First-principles data

r2SCAN+rVV10 run on CsCdSbSe3 in P21/c finished: volume of the conventional unit cell = 786.5 Å³, number of formula units Z = 4
r²SCAN run on ScRh3Al2 in P4/mmm finished: volume of the conventional unit cell (Z = 1) = 85.74 Å³